Q: What does r2SCAN with HSE06 band edges give for As-site C in α-BaZn2As2 (4c position, (x, y, z) = (0.35, 0.25, 0.04), growth chemical potentials minimizing the defect's E_form)?
A: The formation energy in the 0 charge state with the Fermi level at the valence band maximum is 2.63 eV and the formation energy in the -1 charge state with the Fermi level at the valence band maximum is 2.64 eV.

Task: estimate the r2SCAN+rVV10 result for CsAgPdCl6 (space group P312).
Answer: E_hull 93 meV/atom, cohesive energy of the solid 2.82 eV per atom and ρ_calc 3.25 g cm⁻³

Q: What does DFT (LDA) give for cubic Mg2C (space group Fm-3m, No. 225)?
A: The strong optical absorption onset E_onset at 10 μm⁻¹ is 2.396 eV, the optical reflectance for 589 nm light is 31.13 %, the n(589 nm) is 3.516, the Im(ñ) at 589 nm is 0.164, the n(193 nm) is 2.358 and the Im(ñ) at 193 nm is 2.426.

Q: What does r2SCAN+rVV10 give for KSnSbTe3 (space group P21/m)?
A: The formation energy per atom is -0.48 eV per atom.